When Re$_{4}$CoNiSn$_{6}$ in Immm is calculated with DFT-HSE06 (remark: doubtful: the cell and its end members may not have kept one structure), the energy of mixing from Re2CoSn3 and Re2NiSn3 in the Cmmm structure is -17.14 meV/atom.